| crystal | space group | theory | remark | result |
|---|---|---|---|---|
| CaZr3O | Cmcm, orthorhombic | DFT (r2SCAN) | the magnetic order is undecided | net magnetic moment 0.28 μB per formula unit |
| H4CuO2Cl2 | Pmna | HSE06+D3(BJ) | other calculations of this phase find no net moment | total magnetic moment 1.00 μB per formula unit |